Ca2Mn2As2N [I4/mmm]
functional: DFT-r2SCAN
energy of formation: -1.02 eV/atom

Ba$_{2}$AgGa$_{4}$Sn$_{3}$ [P$\bar{4}$m2]
functional: DFT-r2SCAN
width of hyperbolic range: 0.00 eV
mean interband ε2 from 800 to 2500 nm: 36

KNa$_{2}$GaO$_{3}$ [Pnma]
functional: DFT-r2SCAN
highest mode slope: 11.0 cm-1/GPa
highest mode Gruneisen parameter: 0.92
least Gruneisen parameter of modes from 50 cm-1: -0.2
bulk modulus: 62 GPa

Fe$_{9}$AlZn$_{2}$ [P$\bar{3}$m1]
functional: DFT (LDA)
remark: doubtful: it includes the strain energy of another functional's geometry
energy of mixing from Fe3Zn and Fe3Al in the Pm-3m structure: -1.197 meV/atom